DFT results

At the r²SCAN+rVV10 level, B–Al–Si–O glass (15.8 at.% B, 15.4 at.% Al, 7.3 at.% Si and 61.5 at.% O) (remark: a learned potential made the glass) shows a density of 2.472 g/cm³, a Young's modulus of 83.233 GPa, a mean coordination of the cations of 3.806, a mean bond length of 1.623 Å and a formation energy of -2.860 eV/atom. According to DFT (r2SCAN), FeCoP glass (atomic ratio Fe:Co:P = 54:23:23) (remark: a learned potential made the glass) has a density of 7.32 g/cm³. At the DFT (r2SCAN) level, NaHgPO4 (Cmcm) shows a density of 5.95 g/cm³, an energy above competing phases of -29 meV/atom and a cohesive energy of 4.22 eV/atom. At the r²SCAN+rVV10 level, Sr3MoTe5 (P-1) shows a density of 5.51 g/cm³, an energy above competing phases of 56 meV/atom, a cohesive energy of 4.11 eV/atom and a states at Fermi level of 0.09 per eV per atom. At the DFT (r2SCAN) level, Li2MgHfO4 (P-4m2) shows a density of 5.90 g/cm³, an energy above competing phases of 12 meV/atom and a cohesive energy of 5.81 eV/atom. At the DFT (r2SCAN) level, LaPdIn2Si (I4mm) shows a density of 7.418 g/cm³, a mean distance to the nearest neighbour of 2.657 Å, a lattice constant a of 4.439 Å, a lattice constant c of 11.43 Å and a mean distance from the In site to its 4 nearest neighbours of 2.797 Å. According to DFT (r2SCAN), BaSbO3 (C2/m) has a density of 6.68 g/cm³. According to r²SCAN+rVV10, γ-nickel has a density of 9.38 g/cm³, an energy above competing phases of -1 meV/atom, a cohesive energy of 4.89 eV/atom and a states at Fermi level of 1.15 per eV per atom. Measurements on Ni (Fm-3m) find a density of 8906 kg/m³ (293 K, 99.9% pure) and a cohesive energy of 429 kJ/mol (heat of atomisation).